Simulation summary

When the (001) surface of CaZrSi2O7 (C2) is calculated with r²SCAN+rVV10, the surface energy is 2.03 J/m².

We ran r2SCAN on the (111) face of C15 HfW₂ (Fd3̄m) (outermost layer half a plane of W, subsurface Hf) and found that its surface energy is 3.46 J/m².

When the (201̄) face of Ti₅O (C2/c) is calculated with r2SCAN, the surface energy is 2.33 J/m².

We ran r2SCAN on the (10-14) surface of TaNbC2 (R-3m) and found that its surface energy is 1.62 J/m².

When the (0001) face of hexagonal NiSb (outermost layer half a plane of Sb, subsurface Ni) is calculated with r2SCAN, the surface energy is 1.28 J/m².

We ran r²SCAN+rVV10 on the (001) surface of Ag2HgGeTeS3 (Cm) and found that its surface energy is 0.41 J/m².

We ran MACE-MPA-0+D3(BJ) (machine-learned potential) on the (112̄0) face of BaTa₂O₆ (P3̄1m) (slab thickness = 10.7 Å) and found that its surface energy is 0.95 J/m².

When the (001) face of HoVO₄ (I4₁/a) (slab thickness = 11.1 Å) is calculated with PET-OMat-S (machine-learned potential), the surface energy is 0.64 J/m².

We ran LDA on the (100) face of NiSn₂ (Pnma) (slab thickness = 10.1 Å) (remark: doubtful: it includes the strain energy of another functional's geometry) and found that its surface energy is 1.04 J/m².

We ran WC on the (010) face of Ga (Cmcm) (slab thickness = 16.0 Å) (remark: doubtful: it includes the strain energy of another functional's geometry) and found that its surface energy is 0.73 J/m². In the lab, Ga (Cmce) shows a mean surface energy of 0.77 J/m² (293 K).

We ran r2SCAN on the (101̄1) face of RbSbF₆ (R3̄) (outermost layer half a plane of Rb, subsurface F) and found that its surface energy is 0.23 J/m².

We ran LDA on the (100) surface of CoAgAl2 (I-4m2) (11.0 Å film) (remark: doubtful: it includes the strain energy of another functional's geometry) and found that its surface energy is 1.73 J/m².

We ran r2SCAN on the (0001) face of Mg₃Zr₄ (P6₃/m) (slab thickness = 5.0 Å) and found that its surface energy is 1.23 J/m².

When the (11-20) surface of Ti4GaGeN2 (P-6m2) (6.0 Å film) is calculated with PET-OMAD-S (machine-learned potential), the surface energy is 2.19 J/m².

When the (112) face of NiSO₄ (Cmcm) (another cut of the same face) is calculated with r2SCAN, the surface energy is 0.71 J/m².

We ran HSE06 on the (112̄0) face of Mn₄AuC₂As (P6̄m2) (slab thickness = 4.4 Å) (remark: doubtful: it includes the strain energy of another functional's geometry) and found that its surface energy is 1.23 J/m².

We ran r2SCAN on the (211) face of PtZn₃ (Pm3̄n) and found that its surface energy is 1.28 J/m².

When the (101̄1) face of BeSiN₂ (R3̄m) is calculated with r2SCAN, the surface energy is 0.86 J/m².

We ran r2SCAN on the (11-26) surface of Mg2ScSbO6 (R3) and found that its surface energy is 1.76 J/m².

When the (100) surface of Nd(OH)2F (P21/m) is calculated with r²SCAN+rVV10, the surface energy is 0.60 J/m².

When the (331) face of Ra₂PbTiO₆ (Fm3̄m) is calculated with r2SCAN, the surface energy is 0.90 J/m².

We ran r2SCAN on the (110) face of Y₂ZrSb₃ (I4/mmm) (slab thickness = 12.0 Å) and found that its surface energy is 0.52 J/m².

When the (101) face of Mg₅Y (P4/mmm) (slab thickness = 10.0 Å) is calculated with PET-MAD-S 1.6 (machine-learned potential), the surface energy is 0.91 J/m².

We ran r2SCAN on the (01-12) surface of Ca2Mg2Cu6Zn9 (R-3m) and found that its surface energy is 1.03 J/m².